Simulation summary

[r2SCAN+U] Cu3Ga2VO6 (copper gallium vanadium oxide) (#193): position of the strongest IR band = 427 1/cm, maximum IR mode intensity = 3565 km/mol per formula unit, volume-normalised total infrared band strength = 50.67 km/mol per Å³, relative contribution of the strongest band to the total infrared intensity = 53 %, ω_max(Γ) without LO-TO splitting = 755 1/cm